Calculated properties

- tetragonal Na<sub>3</sub>CuTa<sub>4</sub>O<sub>12</sub> (P-4m2), (112) surface: r2SCAN specific surface energy 1.33 J m-2
- Cu2MgSiSe2S2 (Pmn21), (110) surface: r2SCAN+rVV10 specific surface energy 0.46 J m-2
- tetragonal MgFeScO<sub>4</sub> (P4<sub>1</sub>22), (111) surface: r2SCAN+U specific surface energy 1.70 J m-2
- orthorhombic MgLaNO (Pca2<sub>1</sub>), (100) surface, thickness t = 5.7 Å: r2SCAN+D3(BJ)-ATM specific surface energy 0.90 J m-2
- MgZn2S3 (Cmc21), (100) surface, ending in ZnS over MgS: r2SCAN specific surface energy 0.49 J m-2
- tetragonal CdIn<sub>2</sub>PbAs<sub>4</sub> (I-42m), (213) surface: r2SCAN+rVV10 specific surface energy 0.74 J m-2
- hexagonal Ca<sub>6</sub>NiSb<sub>2</sub> (P-62m), (10-10) surface, thickness t = 7.1 Å: r2SCAN specific surface energy 0.62 J m-2
- trigonal TaSi<sub>2</sub>C<sub>3</sub> (P3m1), (11-20) surface, thickness t = 8.5 Å: r2SCAN specific surface energy 1.18 J m-2